Calculated properties

Q: What does r2SCAN+U give for W3O6(P2O7) in P21/m?
A: The nearest neighbours (P–O) is 1.50 Å and the nearest neighbours (W–O) is 1.77 Å.